1. tetragonal Sc2IrPd in P4/mmm, No. 123: DFT (r2SCAN) E_hull 12 meV/atom, cohesive energy E_c 5.85 eV atom⁻¹, DOS at E_F 0.40 per eV per atom, band value of the electronic specific heat coefficient 3.76 mJ/(mol K²), volumetric mass density 9.41 g/cm³, formation energy with SOC -1.017 eV atom⁻¹
2. orthorhombic Cr3AlB4 in Pmmm, No. 47: PBEsol+DMFT electronic heat capacity coefficient 13.064 mJ/(mol K²)